First-principles data

Br6Li2Po [P-31m, #162]; r2SCAN+rVV10; distance to the convex hull 0.0 meV/atom; cohesion energy 2.70 eV/atom; volumetric mass density 4.63 g/cm^3; energy of formation including the spin-orbit interaction -1.032 eV/atom
TbAu3Al7 [R-3c]; DFT-r2SCAN; modulus of rigidity 70.5 GPa; Young's modulus of elasticity 175 GPa; Poisson ratio 0.24; volumetric mass density 7.94 g/cm^3; B 113 GPa; Ranganathan–Ostoja-Starzewski anisotropy index 0.22
HfMoP4Ta2 [P3m1, #156]; DFT-r2SCAN (remark: doubtful); ρ(300 K) 47.7 micro-ohm cm
Co2YZn10 [Fmmm, #69]; DFT-r2SCAN; average Bader charge of Y 1.67 e; average Bader charge of Co -0.26 e; average Bader charge of Zn -0.11 e
4H-CSi [P6_3mc, #186], pair made of a vanadium substitutional on silicon and a phosphorus substitutional on silicon; DFT-HSE06 (remark: shallow levels aren't counted); maximum stable charge 2 e; minimum stable defect charge q 0 e
CaCsPSe4 [P2_1/m, #11]; r2SCAN+rVV10; absolute value of eQV_zz/h at the calcium nucleus 1.47 MHz; highest NQR transition frequency for Ca 0.285 MHz; main component Vzz of the EFG tensor at P -0.26 ×10²¹ V/m²; EFG asymmetry parameter η at the P site 0.87
cubic SrHg(111) on rhombohedral InSe(0001); r2SCAN+rVV10 with HSE06 band edges (remark: this method failed a lab check: a barrier's change between two metals on one substrate); Schottky barrier Φn 0.11 eV; Schottky barrier Φp 1.01 eV
MnSn3Br6Cl2 [C2/m]; DFT-HSE06; calculated band gap 2.71 eV